DFT results

PBEsol+DMFT predicts that CaYRh2 [Fm-3m] has a maximum long-time d-shell magnetic moment in the paramagnetic phase of 0.028 μ_B, a highest instantaneous on-site magnetic moment of the d electrons of 1.081 μ_B and a quasiparticle mass renormalization of 1.057. PBEsol+DMFT predicts that L10 MnPt has a maximum long-time d-shell magnetic moment in the paramagnetic phase of 3.945 μ_B and a highest instantaneous on-site magnetic moment of the d electrons of 4.048 μ_B.